DFT results

According to DFT-r2SCAN, Y2Au2Sn in No. 136 has a free-carrier plasma energy without interband screening of 3.38 eV, a minimum unscreened ħω_p over polarizations of 2.78 eV, a first (lowest) plasmon energy of 13.50 eV, a −Re(ε)/Im(ε) at a wavelength of 633 nm of 0.03, a solar absorptivity of the opaque material of 38 % and a T_vis of a 10 nm film of 21 %. At the r²SCAN+rVV10 with HSE06 band edges level, CaF2(110) [Fm-3m] on top of GdAlO3(001) [Pnma] (remark: 4f levels left out) shows a band offset VBM(CaF2) − VBM(GdAlO3) of -2.90 eV and a band offset CBM(CaF2) − CBM(GdAlO3) of -0.241 eV.